Simulation summary

When YBiO4 [P21/c] is calculated with r2SCAN, the ε_∞ is 5.37, the ε_ion is 13.5, the RI is 2.32, the optical birefringence is 0.126, the sub-bandgap reflectance is 0.158 and the electronic dipole polarizability is 11.4 Å³ per formula unit.
We ran r2SCAN on SnTa₂MoTeSe₂S₃ [P-1, triclinic] and found that its ε_∞ is 14.81, its lowest optic-mode frequency ω_opt,min is 28 cm^-1, its max. Gamma-point phonon frequency (incl. LO/TO splitting) is 379 cm^-1, its ⟨Z*⟩(Mo) is -3.39 e and its greatest of the three principal refractive indices is 4.07.
When Na10SrSn12 [I-43m] is calculated with r2SCAN, the ε_∞ is 12.2, the ε_ion is 5.24, the RI is 3.49, the optical birefringence is 0.000, the sub-bandgap reflectance is 0.308 and the electronic dipole polarizability is 134 Å³ per formula unit.
We ran r2SCAN on Be₂SeS [P-4m2, tetragonal] and found that its ε_∞ is 5.27, its ε_ion is 2.06, its RI is 2.29, its optical birefringence is 0.001, its sub-bandgap reflectance is 0.154 and its electronic dipole polarizability is 8.84 Å³ per formula unit.
When Bi₄Cu₃V₂O₁₄ [P-1, triclinic] is calculated with r2SCAN and HSE06 (remark: has imaginary modes), the ε_∞ is 4.98, the RI is 2.23, the optical birefringence is 0.133, the sub-bandgap reflectance is 0.145, the electronic dipole polarizability is 42.0 Å³ per formula unit and the ω_LO,max is 944 cm^-1.
When Li₂CaTa₂O₇ [Cmcm, orthorhombic] is calculated with r2SCAN (remark: has imaginary modes), the ε_∞ is 4.19, the RI is 2.05, the optical birefringence is 0.074, the sub-bandgap reflectance is 0.118, the electronic dipole polarizability is 16.9 Å³ per formula unit and the ω_LO,max is 932 cm^-1.
We ran r2SCAN and HSE06 on Gd4Zr3O12 [P-1] and found that its ε_∞ is 4.11, its ε_ion is 16.5, its RI is 2.03, its optical birefringence is 0.035, its sub-bandgap reflectance is 0.115 and its electronic dipole polarizability is 31.3 Å³ per formula unit.
We ran HSE06 on BaNiN₃ [C2/m, monoclinic] and found that its ε_∞ is 5.84, its RI is 2.42, its optical birefringence is 1.136, its sub-bandgap reflectance is 0.172 and its electronic dipole polarizability is 14.1 Å³ per formula unit.
When Ca₂BiScO₆ [P2₁/c, monoclinic] is calculated with HSE06, the ε_∞ is 4.12, the RI is 2.03, the optical birefringence is 0.019, the sub-bandgap reflectance is 0.115 and the electronic dipole polarizability is 15.6 Å³ per formula unit.
When KAs₄O₆Cl [P6/mmm, hexagonal] is calculated with HSE06, the ε_∞ is 3.43, the RI is 1.85, the optical birefringence is 0.287, the sub-bandgap reflectance is 0.089 and the electronic dipole polarizability is 22.2 Å³ per formula unit.
We ran r2SCAN on BaZn2Ti2O7 [Imm2] and found that its ε_∞ is 4.59, its ε_ion is 17.8, its RI is 2.14, its optical birefringence is 0.207, its sub-bandgap reflectance is 0.132 and its electronic dipole polarizability is 19.7 Å³ per formula unit.
We ran r2SCAN and r2SCAN+rVV10 on Sr₂Mg₂As₃ [C2/m, monoclinic] and found that its ε_∞ is 8.31, its ε_ion is 6.43, its RI is 2.88, its optical birefringence is 0.170, its sub-bandgap reflectance is 0.235 and its electronic dipole polarizability is 30.5 Å³ per formula unit.
We ran revPBE+D3 on lithium zinc phosphate [Cc, monoclinic] and found that its ε_∞ is 2.71.
When Ag(BF₄)Cl [P4/nmm, tetragonal] is calculated with r2SCAN shifted to the HSE06 gap, the ε_∞ is 13.2, the long-wavelength birefringence is 4.182, the optical birefringence at 589 nm is 0.969, the E_onset (direct absorption, α = 1/μm) is 1.53 eV and the computed E_onset − E_g is 0.11 eV.
When Na₂UF₈ [I4/mmm, tetragonal] is calculated with r2SCAN (remark: has imaginary modes), the ε_∞ is 2.30, the ε_ion is 2.78, the RI is 1.52, the optical birefringence is 0.029, the sub-bandgap reflectance is 0.042 and the electronic dipole polarizability is 11.4 Å³ per formula unit.
When Na₆(PO₄)₂·H₂O [C2/c, monoclinic] is calculated with HSE06, the ε_∞ is 2.26, the RI is 1.50, the optical birefringence is 0.026, the sub-bandgap reflectance is 0.040 and the electronic dipole polarizability is 14.9 Å³ per formula unit. In the lab, Na6(PO4)2(H2O)1 (phase not stated) shows a refractive index of 1.525 (at 589 nm, along c).
We ran r2SCAN on Ca₃SeS₂ [Immm, orthorhombic] and found that its ε_∞ is 4.76, its ε_ion is 6.33, its RI is 2.18, its optical birefringence is 0.002, its sub-bandgap reflectance is 0.138 and its electronic dipole polarizability is 19.2 Å³ per formula unit.
When KSmGeSe₄ [P2₁, monoclinic] is calculated with r2SCAN and r2SCAN+rVV10, the ε_∞ is 5.42, the ε_ion is 4.68, the RI is 2.33, the optical birefringence is 0.359, the sub-bandgap reflectance is 0.159 and the electronic dipole polarizability is 28.4 Å³ per formula unit.
When Ca2Ge3O8 [C2/m] is calculated with r2SCAN, the ε_∞ is 3.40, the ε_ion is 6.84, the RI is 1.84, the optical birefringence is 0.092, the sub-bandgap reflectance is 0.088 and the electronic dipole polarizability is 16.1 Å³ per formula unit.
When Ge₃Si [P-4m2, tetragonal] is calculated with r2SCANh, the ε_∞ is 13.56, the lowest optical phonon frequency at Γ is 99 cm^-1 and the max. Gamma-point phonon frequency (incl. LO/TO splitting) is 410 cm^-1.
When Ba₃CaTi₂O₈ [P-3m1, trigonal] is calculated with r2SCAN (remark: has imaginary modes), the ε_∞ is 3.68, the RI is 1.92, the optical birefringence is 0.104, the sub-bandgap reflectance is 0.099, the electronic dipole polarizability is 26.3 Å³ per formula unit and the ω_LO,max is 896 cm^-1.
When vacancy-ordered double perovskite rubidium hexachloropalladate is calculated with r2SCAN and r2SCAN+rVV10, the ε_∞ is 3.68, the ε_ion is 2.09, the RI is 1.92, the optical birefringence is 0.000, the sub-bandgap reflectance is 0.099 and the electronic dipole polarizability is 26.4 Å³ per formula unit.
When TiGe2O6 [Pnnm] is calculated with r2SCAN, the ε_∞ is 4.94, the lowest optical phonon frequency at Γ is 94 cm^-1, the max. Gamma-point phonon frequency (incl. LO/TO splitting) is 836 cm^-1, the frequency of the softest polar mode is 113 cm^-1 and the static birefringence Δn(0) is 3.98.
When ScInW2O8 [P-3m1] is calculated with HSE06, the ε_∞ is 3.26, the RI is 1.80, the optical birefringence is 0.071, the sub-bandgap reflectance is 0.082 and the electronic dipole polarizability is 22.1 Å³ per formula unit.